Within r²SCAN, a VTiP(210) slab (Pnma) (outermost layer P, subsurface Ti) is found to have an outer atoms move out from slab middle (P) of 0.03 Å.

a Sc2SrO4(100) slab (Cmcm) (outermost layer Sc2SrO4, subsurface Sc2SrO4) was studied in r²SCAN, where its outer atoms move out from slab middle (Sr) equals 0.21 Å and its outer atoms move out from slab middle (Sc) equals -0.26 Å.

Within r2SCAN+rVV10, a GaBa3S4Br(100) slab (Pnma) (outermost layer Br, subsurface S) is found to have an outer atoms move out from slab middle (Br) of 0.03 Å.

The (210) surface of Sr2Ca2SbAsO (I4mm) (ending in Sr2Ca2SbAsO over Sr2Ca2SbAsO) was studied in r2SCAN+rVV10, where its outer atoms move out from slab middle (Sr) equals -0.05 Å, its outer atoms move out from slab middle (O) equals -0.19 Å, its outer atoms move out from slab middle (Ca) equals -0.18 Å, its outer atoms move out from slab middle (Sb) equals 0.05 Å and its outer atoms move out from slab middle (As) equals -0.34 Å.